Calculated properties

| crystal | symmetry | theory | formation energy [eV atom⁻¹] |
|---|---|---|---|
| LiCr(PO4)F | P-1 | r2SCAN+rVV10 | -2.67 |